Calculated properties

GaMnRh$_{2}$ (Fm-3m, cubic), +1.5% strain along the [001] axis, no transverse cell relaxation
functional: r2SCAN
lowest optical phonon frequency at Γ (imaginary shown as negative): 177.5 1/cm

chalcopyrite AgGaS2 (I-42d)
functional: r2SCAN+D3(BJ)
lowest optical phonon frequency at Γ (imaginary shown as negative): 31.43 1/cm
mean clamped-ion dielectric constant: 6.253
n$_{avg}$ (long-wavelength limit, mean over directions): 2.501
measured: electronic permittivity 5.7 (chalcopyrite), refractive index 2.4 (chalcopyrite)

MoPd4 (R-3m), -0.75% biaxial strain in the (0001) plane
functional: SevenNet-0 (machine-learned potential)
lowest optical phonon frequency at Γ (imaginary shown as negative): 47.67 1/cm

GeSn2 (P3m1), +3% uniaxial strain along [0001]
functional: SevenNet-0 (machine-learned potential)
lowest optical phonon frequency at Γ (imaginary shown as negative): 19.33 1/cm

MgCdSeS (Pmm2), -0.75% biaxial strain in the (001) plane
functional: r2SCAN
lowest optical phonon frequency at Γ (imaginary shown as negative): 43.58 1/cm

BaAgSeF (P4/nmm)
functional: HSE06
lowest optical phonon frequency at Γ (imaginary shown as negative): 50.37 1/cm

Bi$_{2}$S$_{6}$SbSc (P1, triclinic), ε_[001] = +1.2%, uniaxial
functional: r2SCAN
lowest optical phonon frequency at Γ (imaginary shown as negative): 36.95 1/cm
mean clamped-ion dielectric constant: 8.916
n$_{avg}$ (long-wavelength limit, mean over directions): 2.986

Ru$_{4}$Ta$_{2}$W$_{3}$ (P-3m1, trigonal)
functional: MACE-MPA-0 (machine-learned potential)
lowest optical phonon frequency at Γ (imaginary shown as negative): 58.04 1/cm

Pt$_{2}$SSe$_{5}$Ti (P3m1, trigonal)
functional: GFN1-xTB (tight binding)
remark: doubtful: it relaxed to a cell whose proportions differ from the given one's by over 8%
lowest optical phonon frequency at Γ (imaginary shown as negative): -54.21 1/cm

Mo3IrN (Pm-3m)
functional: PBEsol
lowest optical phonon frequency at Γ (imaginary shown as negative): -87.13 1/cm

NaAgPtCl6 (P312)
functional: PBEsol
lowest optical phonon frequency at Γ (imaginary shown as negative): -36.93 1/cm

IrNiPb$_{4}$ (P4/mmm, tetragonal)
functional: PBEsol
lowest optical phonon frequency at Γ (imaginary shown as negative): 35.28 1/cm